Simulation summary

r2SCAN gives monoclinic Ca4Co4SiGeN2 (space group C2/m, No. 12) an average nearest-neighbor distance around Ge (CN = 4) of 2.318 Å and an average nearest-neighbor distance around Si (CN = 4) of 2.253 Å.